Simulation summary

At the DFT-r2SCAN level, Pt4Sc4La5 (I4/m) shows a total spin magnetization with SOC of 0.03 μB per formula unit.
According to DFT-r2SCAN, BaMgTe2O7 (Ama2) (remark: signs depend on the cell's orientation) has a NLO coefficient d33 of 7.16 pm/V, a NLO coefficient d31 of -1.49 pm/V and a NLO coefficient d32 of -1.29 pm/V.
According to DFT-r2SCAN, CsAs4F13 (I-4) has an energy spacing of the two uppermost valence bands of 0.11 eV.
At the r²SCAN and HSE06 level, AgCaF6 (P-1) shows an ε_∞ of 3.99, an ionic permittivity of 5.16, a refractive index n of 2.00, a birefringence of 0.878, a R (below E_g) of 0.111 and an electronic polarizability of 13.2 Å³ per formula unit.
At the DFT-r2SCAN level, In2NiFeLa6 (I4mm) shows a real dielectric function ε_1(633 nm) of -0.82 and an imaginary relative permittivity (2nk) at 633 nm of 18.
At the r²SCAN+rVV10 level, a film of P-3m1 BaMg2P2(10-11) on F-43m InP(100), fit 4 shows a work of separation (WoS) of 0.990 J m-2, a shortest distance across the interface of 2.59 Å and an interface dipole potential of -1.36 eV.
According to RPBE, Ti2NiB3 (Cmcm) (compare: mixture) has a DFT-RPBE band gap energy E_g of 0.00 eV.
According to HSE06 with spin–orbit coupling, hole carriers in SnCdAsP (I212121) has a thermopower at 600 K for a doping level of 1e+18 cm⁻³ of 566 μV K⁻¹, a thermopower at 600 K for a doping level of 1e+19 cm⁻³ of 372 μV K⁻¹, a thermopower at 600 K for a doping level of 1e+20 cm⁻³ of 199 μV K⁻¹ and a thermopower at 600 K for a doping level of 1e+21 cm⁻³ of 82 μV K⁻¹.
At the DFT-r2SCAN level, In2Au2CuMgY3 (Amm2) shows an electronic density of states at the Fermi level N(E_F) of 0.54 per eV per atom.
According to DFT-r2SCAN, Sn4Sr4Ba3 (Immm) has a closest Sn–Sn contact distance of 3.05 Å, a Sr–Sn nearest-neighbor distance of 3.35 Å and a Ba–Sn nearest-neighbor distance of 3.70 Å.
At the DFT-PBEsol level, Hf2V3Cu (R-3m) (remark: doubtful: two programs disagree under PBEsol) shows a refractive index at a wavelength of 589 nm of 2.484, an optical constant k at λ = 589 nm of 3.553 and an optical constant k at λ = 193 nm of 2.007.
According to r²SCAN+rVV10, Ta4BTe4 (Pbam) has an average net Bader charge per Ta atom of 1.01 e, an average net Bader charge per B atom of -1.32 e and an average net Bader charge per Te atom of -0.68 e.